- Mo12Al3Si in Pmmm: DFT (r2SCAN) resistivity times mean free path along worst axis 15.5 ×10⁻¹⁶ Ω m²
- Ti2Au3Zn in P-3m1: DFT (r2SCAN) resistivity times mean free path along worst axis 22.3 ×10⁻¹⁶ Ω m², spin polarisation of current -20 %
- HfCoAl4 in Pmma: DFT (r2SCAN) resistivity times mean free path along worst axis 21.9 ×10⁻¹⁶ Ω m², spin polarisation of current 9 %
- PaRuZn2 in P21/m: DFT (r2SCAN) resistivity times mean free path along worst axis 36.4 ×10⁻¹⁶ Ω m²
- Pr7SiBr12 in R-3: r2SCAN+rVV10 resistivity times mean free path along worst axis 83.4 ×10⁻¹⁶ Ω m²
- V3Mo2Mn in Cmmm: DFT (r2SCAN) resistivity times mean free path along worst axis 24.5 ×10⁻¹⁶ Ω m²
- monoclinic Cr3Se4: DFT (r2SCAN) resistivity times mean free path along worst axis 76.5 ×10⁻¹⁶ Ω m², spin polarisation of current 100 %
- Ti4NbIr5 in P4/mmm: DFT (r2SCAN) resistivity times mean free path along worst axis 17.6 ×10⁻¹⁶ Ω m²
- CoIrSi in Pnma: DFT (r2SCAN) resistivity times mean free path along worst axis 18.2 ×10⁻¹⁶ Ω m², spin polarisation of current 28 %
- YRhC2 in Amm2: DFT (r2SCAN) resistivity times mean free path along worst axis 48.3 ×10⁻¹⁶ Ω m²
- dhcp FeH: DFT (r2SCAN) resistivity times mean free path along worst axis 9.56 ×10⁻¹⁶ Ω m², spin polarisation of current 42 %
- Hf4VSn3 in I4/mcm: DFT (r2SCAN) resistivity times mean free path along worst axis 62.2 ×10⁻¹⁶ Ω m²